formula & space group & system & theory & remark & result \\
\hline
lanthanum sulphate & R$\bar{3}$c & - & r2SCAN meta-GGA & - & F$_{vib}$ including zero-point energy at 50 K 87 meV/atom; F$_{vib}$ including zero-point energy at 100 K 84 meV/atom; F$_{vib}$ including zero-point energy at 200 K 70 meV/atom; F$_{vib}$ including zero-point energy at 298 K 50 meV/atom; F$_{vib}$ including zero-point energy at 600 K -45 meV/atom; F$_{vib}$ including zero-point energy at 1000 K -221 meV/atom \\
Ag5ZnSb & P4/mmm & - & r2SCAN meta-GGA & - & real relative permittivity (n² − k²) at 633 nm -16; imaginary permittivity ε″ at 633 nm 9.2 \\
PtSnSe & Pca21 & As on Se's site & HSE06 hybrid DFT & - & acceptor ionization energy (0/-) 0.00 eV; (0/-) acceptor level below the conduction band 0.64 eV \\
Sc$_{2}$TeS & R3m & - & r2SCAN meta-GGA & - & bulk modulus B$_{0}$ 86 GPa \\
Cr2Ni6Ir & Fmmm & - & r2SCAN meta-GGA & - & average net Bader charge per Cr atom 0.82 e; average net Bader charge per Ni atom -0.14 e; average net Bader charge per Ir atom -0.82 e \\
LaLu$_{0.375}$Sc$_{0.625}$O$_{3}$ & Pnma & random solid solution & HSE06 hybrid DFT & - & separation between the VBM and the conduction-band edge close to wave vector (0.05, 0.04, 0.25) 5.99 eV; band gap to the lowest conduction band at (0.5, 0, 0.5) on the Brillouin zone boundary 6.30 eV \\
zinc-blende SiGe & F-43m & interstitial F, an ordered alloy & HSE06 hybrid DFT & F_i can rearrange into a lower defect & total magnetic moment in charge state -1 0 μ_B \\
MgCoCr4O8 & I-4m2 & - & r2SCAN+U & - & mean Mg on-site force constant 198 N/m; mean Co on-site force constant 194 N/m; mean Cr on-site force constant 379 N/m; mean O on-site force constant 243 N/m \\